Simulation summary

RPA+ on r2SCAN's orbitals predicts that Si migration by the vacancy mechanism in TiO2 (anatase, on Ti's site, paired with a vacancy of Ti, charge -4) (remark: this method missed its lab check) has a migration barrier (along [1 0 0]) of 2.14 eV.
r2SCAN+rVV10 gives trigonal zirconium monochloride (ZrCl) (space group P-3m1) a states at the Fermi level per eV per atom of its element (Zr 4d) of 0.71 and a states at the Fermi level per eV per atom of its element (Cl 3p) of 0.018.
r2SCAN shifted to the HSE06 gap predicts that monoclinic CaPbHgO4 (calcium lead mercury oxide) (space group P2/m) has a refractive index at long wavelengths of 2.29, an electronic permittivity of 5.26, a refractive index at 589 nm of 2.57, a birefringence at long wavelengths of 0.055, a birefringence at 589 nm of 0.176 and an onset of direct absorption at 1 per μm of 2.14 eV.
DFT (r2SCAN) gives monoclinic SnTaO3 (tin tantalum oxide) (space group C2) (remark: without LO-TO splitting) a top optical phonon of 794 cm-1.
r2SCAN+SOC predicts that CsKTl2I4 (space group P2/m) has a valence spin splitting of 0.00 meV, a valence spin splitting coefficient α of 0.00 eV Å, a conduction spin splitting of 0.00 meV and a conduction spin splitting coefficient α of 0.00 eV Å.
DFT (r2SCAN) gives orthorhombic intermetallic RuAl3 (space group Cmcm) a shear modulus of 82.2 GPa, a Young's modulus of 206 GPa, a Poisson ratio of 0.25, a density of 5.05 g/cm³, a hydrostatic bulk modulus of 136 GPa and a universal anisotropy index of 0.29.
r2SCAN with HSE06 band edges predicts that an interstitial C atom (C(i)) in cubic yttria has a unpaired electrons (charge +4) of 0.00, a unpaired electrons (charge +3) of 1, a unpaired electrons (charge +2) of 0.00, a unpaired electrons (charge +1) of 1, a unpaired electrons (charge 0) of 2 and a unpaired electrons (charge -1) of 1.
DFT (r2SCAN) predicts that tetragonal intermetallic Hf6ZnAl (space group P4/mmm) has a plasma frequency of 3.10 eV, a rms Fermi velocity of 2.81 ×10⁵ m/s, a resistivity times mean free path of 16.0 ×10⁻¹⁶ Ω m², a lowest plasma frequency of 3.09 eV, a highest plasma frequency of 3.13 eV and a resistivity times mean free path along best axis of 15.9 ×10⁻¹⁶ Ω m².
r2SCAN+rVV10 predicts that monoclinic Y4PTe2S (space group P2/m) has an energy of formation of -1.89 eV/atom.
r2SCAN+rVV10 gives Bi4InS7 (space group Cm) a shear modulus of 12.7 GPa, a Young's modulus of 34.7 GPa, a Poisson ratio of 0.36, a density of 6.58 g/cm³, a hydrostatic bulk modulus of 40.1 GPa and a universal anisotropy index of 1.4.
r2SCAN+U+rVV10 predicts that monoclinic Ag3MnCl7 (silver manganese chloride) (space group Cm) has a magnetisation of 0.13 T and a spin polarisation at Fermi level of 72 %.
hybrid DFT (HSE06) predicts that monoclinic La4PAsSb2 (space group P2/m) has a lowest optical phonon at the zone centre (negative if imaginary) of 70.63 cm⁻¹.
DFT (r2SCAN) predicts that Ca3MgSn2 (space group Immm) (no spin) has a calculated band gap of 0.00 eV.
DFT (PBEsol) predicts that tetragonal BeHgSn2As4 (beryllium mercury tin arsenide) (space group I-4) has a shear modulus (Hill average) of 31.03 GPa, a Young's modulus (Hill average) of 79.56 GPa, an elastic constant C11 of 87.49 GPa, an elastic constant C12 of 47.49 GPa, an elastic constant C13 of 46.62 GPa and an elastic constant C33 of 90.79 GPa.
DFT (r2SCAN) predicts that Ho2Ir (space group Pnma) has an energy of formation of -0.84 eV/atom.
DFT (PBEsol) predicts that monoclinic Mo2WIn3O12 (molybdenum tungsten indium oxide) (space group C2/m) has a net moment of 0.06 μB/atom.